formula, space group, functional, remark, result
MgZnSe2, Cm, PET-OMat-S (machine-learned potential), -, unit cell volume 404.6 Å³; number of formula units Z 4
GeSeS, Pmmn, rev-vdW-DF2, -, unit cell volume 143.8 Å³; number of atoms in the cell 6
intermetallic Mn2PtNi3, P4/mmm, PET-OMat-S (machine-learned potential), -, unit cell volume (6 atoms) 74.96 Å³
In3Al3As4Bi2, Cm, PET-OMAD-S (machine-learned potential), -, unit cell volume 678.5 Å³; number of formula units Z 2
BaZnCu2P2 (barium zinc copper phosphide), P-3m1, HSE06, -, unit cell volume 109.1 Å³; number of formula units Z 1; volume per atom 18.18 Å³
beryllium, P6_3/mmc, r2SCAN, -, unit cell volume 15.81 Å³; number of atoms in the cell 2
MgSnO2, P4/nmm, rev-vdW-DF2, -, unit cell volume (Z = 2) 139.3 Å³; volume per atom 17.41 Å³
intermetallic V5In, Cmmm, r²SCAN+D3(BJ), -, unit cell volume (Z = 2) 170.4 Å³
Ta2AsP, Imm2, PBEsol, -, unit cell volume 130.3 Å³; number of formula units Z 2
intermetallic ZrCu6Al, P4/mmm, MACE-MPA-0 (machine-learned potential), -, unit cell volume (8 atoms) 110.1 Å³; volume per atom 13.76 Å³
B7N4Sb3, I-4m2, PET-OMat-S (machine-learned potential), -, unit cell volume 313.7 Å³; number of formula units Z 2; volume per atom 11.20 Å³
MgBe2As2 (magnesium beryllium arsenide), P-3m1, r2SCAN, -, unit cell volume 79.43 Å³; number of formula units Z 1; volume per atom 15.89 Å³
CV2, P-3m1, PBEsol, -, unit cell volume 31.71 Å³; number of formula units Z 1
BiSbSe3, R3m, PBE+D3(BJ), -, "unit cell volume (hexagonal axes, Z = 3) 406.7 Å³"
Zn4OS3, P-43m, r2SCAN, -, unit cell volume (8 atoms) 138.8 Å³
bismuth diselenide, P-1, rev-vdW-DF2, -, unit cell volume 176.6 Å³; number of atoms in the cell 6
intermetallic Nb5GaSn2, I4/mcm, PBE, -, unit cell volume 593.9 Å³; number of formula units Z 4
intermetallic Sr3MgAu3, C2/m, r2SCAN, -, unit cell volume (Z = 4) 797.7 Å³
ordered Sn0.5Si0.125Ge0.375, R3m, HSE06, -, "unit cell volume (hexagonal axes, 24 atoms) 682.3 Å³"
MgZnO2 (magnesium zinc oxide), P-6m2, PBEsol, -, unit cell volume 44.77 Å³; number of formula units Z 1
GaB2Sb3, P3m1, MACE-MPA-0 (machine-learned potential), -, unit cell volume (12 atoms) 259.3 Å³
intermetallic Sr2Sn, Pnma, r²SCAN+rVV10, -, unit cell volume (Z = 4) 452.0 Å³
Ru, Fm-3m, r2SCAN, -, unit cell volume 54.47 Å³; number of atoms in the cell 4; volume per atom 13.62 Å³
Mn5Fe3, R32, r2SCAN, doubtful, unit cell volume (hexagonal axes) 311.5 Å³; number of formula units Z 3